DFT results

With rSCAN, we obtain for tetragonal CuMgZn in I4mm (remark: doubtful: it includes the strain energy of another functional's geometry) an energy of formation of -0.10 eV/atom.
With r2SCAN, we obtain for orthorhombic CuGdSi2 in Cmcm a net moment of 0.00 μB/atom.
Calculations on tetragonal Ba8N8O16ReTa7 in P4mm with r2SCAN yield an energy of formation of -2.50 eV/atom.
Calculations on tetragonal BaPdSi2Sn in I4mm with r2SCAN yield a mean interband ε2 from 800 to 2500 nm of 24.
Calculations on monoclinic MgO8Zn7 in Cm with r2SCAN yield a net moment of 0.00 μB/atom.
Calculations on SnSe2/TeO2 bilayer with r²SCAN+rVV10 yield a binding energy of 13.55 meV/Å², a spacing of 3.139 Å and an interface dipole of 0.052 eV.
With SOGGA, we obtain for orthorhombic HfNTa in Pmn2_1 (keeping the HfZrN lattice) a density of states within about 0.2 eV of the Fermi level of 0.476 states/eV per atom.
With r²SCAN+rVV10 with HSE06 band edges, we obtain for a Fe-for-Ga substitution in orthorhombic Bi3GaS6 in Cmc2_1 (remark: further charges may be stable) a unpaired electrons (charge +3) of 2, a unpaired electrons (charge +1) of 4, a unpaired electrons (charge 0) of 5 and a unpaired electrons (charge -1) of 4.
With HSE06, we obtain for Zr substituting for Al (site 1 of 2) in D022 VAl3 in I4/mmm (1 in 27) (remark: doubtful: the average over energy may be far from the value at the Fermi level itself, and can even change the other way) a density of states within about 0.4 eV of the Fermi level of 0.157 states/eV per atom.
Calculations on triclinic Ni7PdSi8 in P-1 with r2SCAN yield a shear modulus of 84 GPa and a Young's modulus of 219 GPa.
With r2SCAN, we obtain for cubic Ca2FN in Fd-3m an elastic constant (C11) of 128 GPa, an elastic constant (C12) of 50.5 GPa and an elastic constant (C44) of 58.8 GPa.
With r²SCAN+U+rVV10, we obtain for monoclinic Cl5InMnPb in C2/c a net moment of 0.00 μB/atom.
Calculations on mobile electrons in tetragonal AlGa2Sb3 in I-4m2 with r²SCAN + SOC (remark: The undoped crystal's own electrons and holes change the coefficient by 10 μV/K or more up to 10¹⁸ per cm³ at 900 K, and the second set's often at heavier doping and lower temperature too. Those values hang on the gap, and on giving electrons and holes the same relaxation time. r2SCAN usually makes a gap too narrow. HSE06 gives these bands a gap of 0.96 eV) yield a highest power factor over relaxation time (300 K) of 18 ×10¹⁰ W/(m K² s), a highest power factor over relaxation time (600 K) of 41 ×10¹⁰ W/(m K² s) and a highest power factor over relaxation time (900 K) of 78 ×10¹⁰ W/(m K² s).
With r2SCAN, we obtain for hexagonal AlB8NbTi2 in P6/mmm a mean Bader charge (Ti) of 1.52 e, a mean Bader charge (Nb) of 1.40 e, a mean Bader charge (Al) of 2.36 e and a mean Bader charge (B) of -0.85 e.
Calculations on monoclinic Br2Pb3Se2 in C2/m with HSE06 yield a calculated band gap of 1.69 eV. Experiment gives Br2Pb3Se2 (cubic) a band gap of 1.48 eV.
With r²SCAN+U, we obtain for rhombohedral GeMnNi2O6 in R3 an effective density of valence states at 300 K of 1.9e+20 per cm³, a distance to the next valence band of its spin of 0.00 eV and a distance to the valence top of the other spin of 0.82 eV.